| Crystal | Symmetry | Method | Result |
|---|---|---|---|
| humboldtine (FeC2O4·2H2O) | - | r2SCAN+U+rVV10 | cell volume (52 atoms) 473.7 Å³; volume per atom 9.110 Å³ |
| SnZnSe2 | Cm | r2SCAN | conventional cell volume (Z = 4) 450.5 Å³; volume per atom 28.16 Å³ |
| Cd2Sn2SSe2Te | Pmm2 | PBEsol | volume of the unit cell 197.8 Å³; number of formula units Z 1; volume per atom 24.73 Å³ |
| LaMnI | P-3m1 | r2SCAN+rVV10 | unit cell volume (6 atoms) 194.1 Å³; volume per atom 32.35 Å³ |
| NaIn | Fd-3m | PBE | unit cell volume (16 atoms) 415.4 Å³ |
| zirconium | Ibam | r2SCAN | volume of the conventional unit cell 281.5 Å³; number of atoms in the cell 12 |
| Ba2SrGa3 | P-1 | PBEsol | unit cell volume 429.0 Å³; number of atoms in the cell 12; volume per atom 35.75 Å³ |
| Ba2Ca2TiRuO8 | Amm2 | PBE | unit cell volume (28 atoms) 399.0 Å³; volume per atom 14.25 Å³ |
| Zr2Ta2O9 | Amm2 | HSE06 | unit-cell volume 364.3 Å³; number of formula units Z 2 |
| MnRh4Sn2 | R-3m | r2SCAN | conventional cell volume (hexagonal axes) 348.8 Å³; number of atoms in the cell 21 |
| GeSnO2I2 | P4mm | rev-vdW-DF2 | unit-cell volume 133.9 Å³; number of atoms in the cell 6 |
| CaMgZr12O26 | R-3 | r2SCAN+rVV10 | unit cell volume (hexagonal axes, 120 atoms) 1387 Å³; volume per atom 11.56 Å³ |
| Ba2V4Te3O18 | C2/c | revPBE+D3 | cell volume V (108 atoms) 1625 Å³ |
| K2TiSe3 | Cmc2_1 | PBE | volume of the conventional unit cell (24 atoms) 747.4 Å³ |
| SiPb | F-43m | SCAN | unit cell volume 234.2 Å³; number of formula units Z 4 |
| tungsten telluride | R3m | LDA | conventional cell volume (hexagonal axes, 9 atoms) 217.5 Å³; volume per atom 24.16 Å³ |